Simulation summary

r2SCAN+rVV10 run on amorphous Ge–As–Se (5 at.% Ge, 36 at.% As and 59 at.% Se) (remark: a learned potential made the glass; this method failed its lab check; its conductivities tend to be low) finished: vibrational thermal conductivity at 600 K in the Allen–Feldman model = 0.146 W/m-K
r2SCAN+rVV10 run on amorphous zinc indium aluminum oxide (In/(Zn+In+Al) = 0.34, Al/(Zn+In+Al) = 0.13) (remark: a learned potential made the glass; this method failed its lab check; its conductivities tend to be low) finished: vibrational thermal conductivity at 600 K in the Allen–Feldman model = 0.831 W/m-K
r2SCAN+rVV10 run on amorphous zirconium hafnium niobium oxide (Hf/(Zr+Hf+Nb) = 0.33, Nb/(Zr+Hf+Nb) = 0.1) (remark: a learned potential made the glass; this method failed its lab check; its conductivities tend to be low) finished: vibrational thermal conductivity at 600 K in the Allen–Feldman model = 1.07 W/m-K
r2SCAN+rVV10 run on amorphous hafnium silicon oxide (Hf0.64Si0.36O2) (remark: a learned potential made the glass; this method failed its lab check; its conductivities tend to be low) finished: vibrational thermal conductivity at 600 K in the Allen–Feldman model = 0.805 W/m-K
r2SCAN+rVV10 run on amorphous ITO (Sn:In = 73:27) (remark: a learned potential made the glass; this method failed its lab check; its conductivities tend to be low) finished: vibrational thermal conductivity at 100 K in the Allen–Feldman model = 0.449 W/m-K, vibrational thermal conductivity at 150 K in the Allen–Feldman model = 0.599 W/m-K, vibrational thermal conductivity at 200 K in the Allen–Feldman model = 0.704 W/m-K, vibrational thermal conductivity at 250 K in the Allen–Feldman model = 0.778 W/m-K, vibrational thermal conductivity at 400 K in the Allen–Feldman model = 0.895 W/m-K, vibrational thermal conductivity at 500 K in the Allen–Feldman model = 0.930 W/m-K
r2SCAN+rVV10 run on amorphous aluminum silicon oxide (Si/(Al+Si) = 0.27) (remark: a learned potential made the glass; this method failed its lab check; its conductivities tend to be low) finished: vibrational thermal conductivity at 100 K in the Allen–Feldman model = 0.491 W/m-K, vibrational thermal conductivity at 150 K in the Allen–Feldman model = 0.760 W/m-K, vibrational thermal conductivity at 200 K in the Allen–Feldman model = 0.966 W/m-K, vibrational thermal conductivity at 250 K in the Allen–Feldman model = 1.12 W/m-K, vibrational thermal conductivity at 400 K in the Allen–Feldman model = 1.38 W/m-K, vibrational thermal conductivity at 500 K in the Allen–Feldman model = 1.46 W/m-K
r2SCAN+rVV10 run on amorphous tantalum hafnium zirconium silicon oxide (Hf/(Ta+Hf+Zr+Si) = 0.18, Zr/(Ta+Hf+Zr+Si) = 0.18, Si/(Ta+Hf+Zr+Si) = 0.05) (remark: a learned potential made the glass; this method failed its lab check; its conductivities tend to be low) finished: vibrational thermal conductivity at 600 K in the Allen–Feldman model = 0.870 W/m-K
r2SCAN+rVV10 run on amorphous Al59Hf41 oxide (remark: a learned potential made the glass; this method failed its lab check; its conductivities tend to be low) finished: vibrational thermal conductivity at 100 K in the Allen–Feldman model = 0.382 W/m-K, vibrational thermal conductivity at 150 K in the Allen–Feldman model = 0.583 W/m-K, vibrational thermal conductivity at 200 K in the Allen–Feldman model = 0.747 W/m-K, vibrational thermal conductivity at 250 K in the Allen–Feldman model = 0.871 W/m-K, vibrational thermal conductivity at 400 K in the Allen–Feldman model = 1.08 W/m-K, vibrational thermal conductivity at 500 K in the Allen–Feldman model = 1.15 W/m-K
r2SCAN+rVV10 run on amorphous Si0.355C0.645:H (38 at.% H, 1.772 g/cc) (remark: a learned potential made the glass; this method failed its lab check; its conductivities tend to be low) finished: vibrational thermal conductivity at 600 K in the Allen–Feldman model = 0.710 W/m-K
r2SCAN+rVV10 run on amorphous Ta52Ga26Bi22 oxide (remark: a learned potential made the glass; this method failed its lab check; its conductivities tend to be low) finished: vibrational thermal conductivity at 600 K in the Allen–Feldman model = 0.716 W/m-K
r2SCAN+rVV10 run on amorphous Y-La-Al-O (cation ratio Y:La:Al = 86:8:6) (remark: a learned potential made the glass; this method failed its lab check; its conductivities tend to be low) finished: vibrational thermal conductivity at 100 K in the Allen–Feldman model = 0.485 W/m-K, vibrational thermal conductivity at 150 K in the Allen–Feldman model = 0.660 W/m-K, vibrational thermal conductivity at 200 K in the Allen–Feldman model = 0.774 W/m-K, vibrational thermal conductivity at 250 K in the Allen–Feldman model = 0.847 W/m-K, vibrational thermal conductivity at 400 K in the Allen–Feldman model = 0.953 W/m-K, vibrational thermal conductivity at 500 K in the Allen–Feldman model = 0.983 W/m-K
r2SCAN+rVV10 run on amorphous Zr77Al23 oxynitride with 28% N (remark: a learned potential made the glass; this method failed its lab check; its conductivities tend to be low) finished: vibrational thermal conductivity at 100 K in the Allen–Feldman model = 0.466 W/m-K, vibrational thermal conductivity at 150 K in the Allen–Feldman model = 0.668 W/m-K, vibrational thermal conductivity at 200 K in the Allen–Feldman model = 0.816 W/m-K, vibrational thermal conductivity at 250 K in the Allen–Feldman model = 0.921 W/m-K, vibrational thermal conductivity at 400 K in the Allen–Feldman model = 1.09 W/m-K, vibrational thermal conductivity at 500 K in the Allen–Feldman model = 1.14 W/m-K
r2SCAN+rVV10 run on amorphous Ga–Ge–S (20 at.% Ga, 18 at.% Ge and 62 at.% S) (remark: a learned potential made the glass; this method failed its lab check; its conductivities tend to be low) finished: vibrational thermal conductivity at 600 K in the Allen–Feldman model = 0.280 W/m-K
r2SCAN+rVV10 run on amorphous zirconium scandium aluminum niobium oxide (Sc/(Zr+Sc+Al+Nb) = 0.22, Al/(Zr+Sc+Al+Nb) = 0.06, Nb/(Zr+Sc+Al+Nb) = 0.06) (remark: a learned potential made the glass; this method failed its lab check; its conductivities tend to be low) finished: vibrational thermal conductivity at 600 K in the Allen–Feldman model = 1.30 W/m-K
r2SCAN+rVV10 run on amorphous hafnium tantalum oxide (Ta/(Hf+Ta) = 0.38) (remark: a learned potential made the glass; this method failed its lab check; its conductivities tend to be low) finished: vibrational thermal conductivity at 600 K in the Allen–Feldman model = 0.962 W/m-K
r2SCAN+rVV10 run on amorphous aluminum zirconium niobium oxide (Zr/(Al+Zr+Nb) = 0.32, Nb/(Al+Zr+Nb) = 0.07) (remark: a learned potential made the glass; this method failed its lab check; its conductivities tend to be low) finished: vibrational thermal conductivity at 600 K in the Allen–Feldman model = 1.38 W/m-K
r2SCAN+rVV10 run on amorphous bismuth niobium tellurium oxide (Bi/(Bi+Nb+Te) = 0.16, Nb/(Bi+Nb+Te) = 0.15) (remark: a learned potential made the glass; this method failed its lab check; its conductivities tend to be low) finished: vibrational thermal conductivity at 600 K in the Allen–Feldman model = 0.609 W/m-K
r2SCAN+rVV10 run on amorphous aluminum hafnium oxide (Hf/(Al+Hf) = 0.39) (remark: a learned potential made the glass; this method failed its lab check; its conductivities tend to be low) finished: vibrational thermal conductivity at 600 K in the Allen–Feldman model = 1.19 W/m-K
r2SCAN+rVV10 run on amorphous boron titanium aluminum oxide (Ti/(B+Ti+Al) = 0.25, Al/(B+Ti+Al) = 0.24) (remark: a learned potential made the glass; this method failed its lab check; its conductivities tend to be low) finished: vibrational thermal conductivity at 100 K in the Allen–Feldman model = 0.417 W/m-K, vibrational thermal conductivity at 150 K in the Allen–Feldman model = 0.580 W/m-K, vibrational thermal conductivity at 200 K in the Allen–Feldman model = 0.697 W/m-K, vibrational thermal conductivity at 250 K in the Allen–Feldman model = 0.784 W/m-K, vibrational thermal conductivity at 400 K in the Allen–Feldman model = 0.941 W/m-K, vibrational thermal conductivity at 500 K in the Allen–Feldman model = 0.999 W/m-K
r2SCAN+rVV10 run on amorphous Si–S (42 at.% Si and 58 at.% S) (remark: a learned potential made the glass; this method failed its lab check; its conductivities tend to be low) finished: vibrational thermal conductivity at 600 K in the Allen–Feldman model = 0.294 W/m-K
r2SCAN+rVV10 run on amorphous Ge–Sb–Se (31 at.% Ge, 31 at.% Sb and 38 at.% Se) (remark: a learned potential made the glass; this method failed its lab check; its conductivities tend to be low) finished: vibrational thermal conductivity at 600 K in the Allen–Feldman model = 0.166 W/m-K
r2SCAN+rVV10 run on amorphous Ge–As–Te (24 at.% Ge, 32 at.% As and 44 at.% Te) (remark: a learned potential made the glass; this method failed its lab check; its conductivities tend to be low) finished: vibrational thermal conductivity at 100 K in the Allen–Feldman model = 0.130 W/m-K, vibrational thermal conductivity at 150 K in the Allen–Feldman model = 0.136 W/m-K, vibrational thermal conductivity at 200 K in the Allen–Feldman model = 0.138 W/m-K, vibrational thermal conductivity at 250 K in the Allen–Feldman model = 0.139 W/m-K, vibrational thermal conductivity at 400 K in the Allen–Feldman model = 0.141 W/m-K, vibrational thermal conductivity at 500 K in the Allen–Feldman model = 0.141 W/m-K
r2SCAN+rVV10 run on amorphous Hf57Al43 oxide (remark: a learned potential made the glass; this method failed its lab check; its conductivities tend to be low) finished: vibrational thermal conductivity at 100 K in the Allen–Feldman model = 0.372 W/m-K, vibrational thermal conductivity at 150 K in the Allen–Feldman model = 0.547 W/m-K, vibrational thermal conductivity at 200 K in the Allen–Feldman model = 0.690 W/m-K, vibrational thermal conductivity at 250 K in the Allen–Feldman model = 0.799 W/m-K, vibrational thermal conductivity at 400 K in the Allen–Feldman model = 0.984 W/m-K, vibrational thermal conductivity at 500 K in the Allen–Feldman model = 1.04 W/m-K
r2SCAN+rVV10 run on amorphous zirconium hafnium titanium tantalum oxide (Hf/(Zr+Hf+Ti+Ta) = 0.25, Ti/(Zr+Hf+Ti+Ta) = 0.25, Ta/(Zr+Hf+Ti+Ta) = 0.06) (remark: a learned potential made the glass; this method failed its lab check; its conductivities tend to be low) finished: vibrational thermal conductivity at 100 K in the Allen–Feldman model = 0.423 W/m-K, vibrational thermal conductivity at 150 K in the Allen–Feldman model = 0.611 W/m-K, vibrational thermal conductivity at 200 K in the Allen–Feldman model = 0.752 W/m-K, vibrational thermal conductivity at 250 K in the Allen–Feldman model = 0.853 W/m-K, vibrational thermal conductivity at 400 K in the Allen–Feldman model = 1.02 W/m-K, vibrational thermal conductivity at 500 K in the Allen–Feldman model = 1.07 W/m-K
r2SCAN+rVV10 run on amorphous titanium lead oxide (Pb/(Ti+Pb) = 0.08) (remark: a learned potential made the glass; this method failed its lab check; its conductivities tend to be low) finished: vibrational thermal conductivity at 600 K in the Allen–Feldman model = 1.30 W/m-K
r2SCAN+rVV10 run on amorphous SiN (2.854 g/cc) (remark: a learned potential made the glass; this method failed its lab check; its conductivities tend to be low) finished: vibrational thermal conductivity at 600 K in the Allen–Feldman model = 1.53 W/m-K
r2SCAN+rVV10 run on amorphous hafnium aluminum tantalum oxide (Al/(Hf+Al+Ta) = 0.24, Ta/(Hf+Al+Ta) = 0.17) (remark: a learned potential made the glass; this method failed its lab check; its conductivities tend to be low) finished: vibrational thermal conductivity at 600 K in the Allen–Feldman model = 0.983 W/m-K
r2SCAN+rVV10 run on amorphous Sn–Se (8 at.% Sn and 92 at.% Se) (remark: a learned potential made the glass; this method failed its lab check; its conductivities tend to be low) finished: vibrational thermal conductivity at 100 K in the Allen–Feldman model = 0.122 W/m-K, vibrational thermal conductivity at 150 K in the Allen–Feldman model = 0.128 W/m-K, vibrational thermal conductivity at 200 K in the Allen–Feldman model = 0.130 W/m-K, vibrational thermal conductivity at 250 K in the Allen–Feldman model = 0.131 W/m-K, vibrational thermal conductivity at 400 K in the Allen–Feldman model = 0.133 W/m-K, vibrational thermal conductivity at 500 K in the Allen–Feldman model = 0.133 W/m-K
r2SCAN+rVV10 run on amorphous Si0.893C0.107:H (25 at.% H, 2.216 g/cc) (remark: a learned potential made the glass; the alloy has partly unmixed; this method failed its lab check; its conductivities tend to be low) finished: vibrational thermal conductivity at 100 K in the Allen–Feldman model = 0.385 W/m-K, vibrational thermal conductivity at 150 K in the Allen–Feldman model = 0.501 W/m-K, vibrational thermal conductivity at 200 K in the Allen–Feldman model = 0.567 W/m-K, vibrational thermal conductivity at 250 K in the Allen–Feldman model = 0.607 W/m-K, vibrational thermal conductivity at 400 K in the Allen–Feldman model = 0.661 W/m-K, vibrational thermal conductivity at 500 K in the Allen–Feldman model = 0.675 W/m-K
r2SCAN+rVV10 run on amorphous SiO2-CaO (44.6 mol% CaO, balance SiO2) (remark: a learned potential made the glass; this method failed its lab check; its conductivities tend to be low) finished: vibrational thermal conductivity at 100 K in the Allen–Feldman model = 0.458 W/m-K, vibrational thermal conductivity at 150 K in the Allen–Feldman model = 0.612 W/m-K, vibrational thermal conductivity at 200 K in the Allen–Feldman model = 0.709 W/m-K, vibrational thermal conductivity at 250 K in the Allen–Feldman model = 0.774 W/m-K, vibrational thermal conductivity at 400 K in the Allen–Feldman model = 0.883 W/m-K, vibrational thermal conductivity at 500 K in the Allen–Feldman model = 0.921 W/m-K
r2SCAN+rVV10 run on amorphous lanthanum niobium oxide (Nb/(La+Nb) = 0.39) (remark: a learned potential made the glass; this method failed its lab check; its conductivities tend to be low) finished: vibrational thermal conductivity at 600 K in the Allen–Feldman model = 0.809 W/m-K
r2SCAN+rVV10 run on amorphous Si46H35N19 at 1.956 g/cm³ (remark: a learned potential made the glass; this method failed its lab check; its conductivities tend to be low) finished: vibrational thermal conductivity at 100 K in the Allen–Feldman model = 0.278 W/m-K, vibrational thermal conductivity at 150 K in the Allen–Feldman model = 0.371 W/m-K, vibrational thermal conductivity at 200 K in the Allen–Feldman model = 0.434 W/m-K, vibrational thermal conductivity at 250 K in the Allen–Feldman model = 0.477 W/m-K, vibrational thermal conductivity at 400 K in the Allen–Feldman model = 0.551 W/m-K, vibrational thermal conductivity at 500 K in the Allen–Feldman model = 0.576 W/m-K